At the DD-r2SCANH level, Mg4B6O13 (space group I-43m) shows an offset of the lowest direct gap above the band gap computed with DD-r²SCANH of 0.22 eV.
According to DD-r2SCANH with spin-orbit coupling, Br3ClMgNaRb (space group Pmc2_1, no. 26) has an offset of the lowest direct gap above the band gap computed with DD-r²SCANH of 0.00 eV.
According to DD-r2SCANH with spin-orbit coupling, BaO3Zn2 (space group Immm, no. 71) has an offset of the lowest direct gap above the band gap computed with DD-r²SCANH of 0.56 eV.
According to DD-r2SCANH, Ca3Al2O6 (space group R-3) has an offset of the lowest direct gap above the band gap computed with DD-r²SCANH of 0.07 eV.
According to DD-r2SCANH with spin-orbit coupling, Ba5Ge2N6 (space group C2/c, no. 15) has an offset of the lowest direct gap above the band gap computed with DD-r²SCANH of 0.02 eV.
At the DD-r2SCANH level, wurtzite-derived BeN2Si shows an offset of the lowest direct gap above the band gap computed with DD-r²SCANH of 0.17 eV.
At the DD-r2SCANH with spin-orbit coupling level, InO4Pa (space group Pbcn, no. 60) shows an offset of the lowest direct gap above the band gap computed with DD-r²SCANH of 0.04 eV.
At the DD-r2SCANH with spin-orbit coupling level, Be2CuGaTe4 (space group I-42m, no. 121) shows an offset of the lowest direct gap above the band gap computed with DD-r²SCANH of 0.69 eV.
According to DD-r2SCANH with spin-orbit coupling, AlTe (space group P6_3/mmc, no. 194) has an offset of the lowest direct gap above the band gap computed with DD-r²SCANH of 1.18 eV.
According to DD-r2SCANH with spin-orbit coupling, Al2LuO6Sc (space group Pmc2_1, no. 26) has an offset of the lowest direct gap above the band gap computed with DD-r²SCANH of 0.20 eV.
At the DD-r2SCANH with spin-orbit coupling level, K2LiS2Se2Ta (space group Fmm2, no. 42) shows an offset of the lowest direct gap above the band gap computed with DD-r²SCANH of 0.00 eV.